LuSiI (space group P-3m1, #164) by r2SCAN+rVV10 → solar absorptivity of a planar surface 51 %, plasmonic FOM (−Re ε/Im ε) at 633 nm 0.00, 633 nm reflectivity 47 %
Sc3Al2C2O2N (space group R-3m) by r2SCAN → theoretical density 3.72 g/cm^3, formation energy with respect to competing phases 18 meV per atom, E_coh per atom 6.46 eV atom⁻¹
WO3 (tungsten trioxide) (space group P31c, #159) by r2SCAN+D4 → magnetization M 0.00 μB/atom
NiHgK2F6 (space group Fm-3m, #225) by r2SCAN+U → magnetization M 0.00 μB/atom
TiN (titanium nitride) by PBEsol → mean density of states in a window of roughly ±0.4 eV centred on EF 0.398 states/eV per atom, G_VRH 198.6 GPa, Young's modulus E in the Hill approximation 488.2 GPa, c11 634.8 GPa, c12 133.2 GPa, c44 169.8 GPa [measured: shear modulus = 192 GPa (cubic), Young's modulus = 450 GPa (298 K), C11 = 625 GPa (cubic), C12 = 165 GPa (cubic), C44 = 163 GPa (cubic)]
LuTlSe2 (space group R-3m, #166) by HSE06 → calculated Eg (direct) 2.50 eV
tetragonal spinel zinc manganite by r2SCAN+U → theoretical density 5.24 g/cm^3, formation energy with respect to competing phases -23 meV per atom [measured: density = 5.23 g/cm³ (hetaerolite, calculated from X-ray cell)]
RuKO3 (space group Fd-3m, #227) by r2SCAN → degree of spin polarisation of a current flowing in the best direction 0.0 %, max. AM spin splitting 0.00 eV, average AM spin splitting 0.000 eV, E(lowest non-altermagnetic order) − E(lowest altermagnetic order) -8.7 meV per magnetic atom
D022 titanium trialuminide by LDA → frequency of the lowest Γ-point optical mode (negative values denote imaginary frequencies) 204.7 1/cm
3R-RhCuO2 by PBEsol → hole effective mass (harmonic mean over directions) 1.946 m_0
GaAs grown at 950 °C (anion share 0.5) with Be at a doping level of 10^19.2 cm⁻³ by HSE (33% exact exchange) defect energies in mass action → log₁₀ of the hole density in cm⁻³ 19.20, common logarithm of the compensating charge per cubic centimetre 14.57, common logarithm of the solubility per cubic centimeter 20.22, thermodynamic supersaturation -0.510 eV
TiS (space group P-6m2) by PBEsol (remark: doubtful: it includes the strain energy of another functional's geometry) → energy per atom referenced to the R-3m structure -150.8 meV per atom
Hf2CN (space group P-6m2, #187) by PET-MAD-S 1.6 (machine-learned potential) → volume per atom 12.1 Å^3/atom
AlMgF5 (space group C2/c, #15) by r2SCAN+rVV10 (remark: without LO-TO splitting) → top zone-centre optical mode 762 1/cm
Ga2InN3 (space group Cm, #8), +3% isotropic strain within the (001) plane by HSE06@PBE → calculated energy band gap 1.71 eV
zinc-blende silicon carbide, +2.4% [110] uniaxial strain, lateral dimensions fixed by PBE → hole effective mass (harmonic mean over directions) 0.491 m_0, E(ε) − E(0) 9.029 meV per atom, uniaxial stress (tension positive) 11.26 GPa [measured: unstrained SiC (3C, F-43m): hole mass = 0.45 m_e]